formula; space group; functional; rms displacement at 298 K (Ga, a) [Å]; rms displacement at 298 K (Ga, b) [Å]; rms displacement at 298 K (Ga, c) [Å]
HfZrGa; Fmmm; r2SCAN meta-GGA; 0.072; 0.074; 0.076